DFT results

antimony replacing germanium at the interface between NiGe(212) and Ge(001), 0.78×10¹⁴ cm⁻² / r2SCAN (remark: the contact is strongly strained; the reference site may not be converged; an idealized interface; this method failed its lab check) / E_seg (from bulk Ge): -0.98 eV / bulk-to-interface segregation energy ΔE_seg (NiGe bulk reference): -0.57 eV
W_Ti substitutional defect at the interface between TiSi(101) and Si(001), 1.69×10¹⁴ cm⁻² / r2SCAN (remark: an idealized interface; this method failed its lab check) / bulk-to-interface segregation energy ΔE_seg (TiSi bulk reference): -0.08 eV / change in n-type Schottky barrier height (doped − undoped): -0.08 eV
H interstitial at the B-type CoSi2(111)/Si(111) interface, 0.65×10¹⁴ cm⁻² / r2SCAN (remark: the contact is strongly strained; an idealized interface; this method failed its lab check) / E_seg (from bulk Si): -1.31 eV / bulk-to-interface segregation energy ΔE_seg (CoSi2 bulk reference): -0.57 eV
O as an interstitial at the interface of PtSi(110) on Si(111), 1.3×10¹⁴ per cm² / HSE06 (remark: another sort of site lies lower; a lone dopant may differ; an idealized interface; the same calculation in r2SCAN failed its lab check) / E_seg (from bulk Si): -1.02 eV / bulk-to-interface segregation energy ΔE_seg (PtSi bulk reference): -3.18 eV / partition energy ΔE_part (PtSi − Si): 2.16 eV / change in n-type Schottky barrier height (doped − undoped): -0.08 eV
H as an interstitial at the interface of Si0.5Ge0.5 on Ge(001), 0.78×10¹⁴ per cm² / r2SCAN (remark: the alloy is an ordered stand-in) / E_seg (from bulk Ge): -0.15 eV / bulk-to-interface segregation energy ΔE_seg (Si0.5Ge0.5 bulk reference): 0.04 eV
Be_Ga at the Pt(001)/GaAs(001) interface, 1.56×10¹⁴ cm⁻² / HSE06 (remark: a nearly equal site gives another shift; the reference site may not be converged; a lone dopant may differ; an idealized interface; the same calculation in r2SCAN failed its lab check on Si and Ge) / bulk-to-interface segregation energy ΔE_seg (GaAs bulk reference): -0.57 eV